formula	space group	functional	states at the Fermi level per eV per atom of its element (Sc 3d)	states at the Fermi level per eV per atom of its element (Zr 4d)	states at the Fermi level per eV per atom of its element (Sb 5s)	states at the Fermi level per eV per atom of its element (Sb 5p)	states at the Fermi level per eV per atom of its element (As 4s)	states at the Fermi level per eV per atom of its element (As 4p)
Sc2Zr2SbAs	I4mm	r2SCAN	1.31	1.07	0.013	0.086	0.013	0.096